Calculated properties

With r2SCAN+U, we obtain for ordered Mg0.5Zn0.5MnO3 (R3) (T = 600 K) a lattice thermal conductivity within one 100 nm grain (a) of 4.2 W/(m K), a lattice thermal conductivity within one 100 nm grain (b) of 4.2 W/(m K) and a lattice thermal conductivity within one 100 nm grain (c) of 2.7 W/(m K).
Calculations on ZrSe2S (P21/m) (at 300 K) with r2SCAN+rVV10 yield a lattice thermal conductivity within one 100 nm grain (a) of 3.6 W/(m K), a lattice thermal conductivity within one 100 nm grain (b) of 8.2 W/(m K) and a lattice thermal conductivity within one 100 nm grain (c) of 0.54 W/(m K).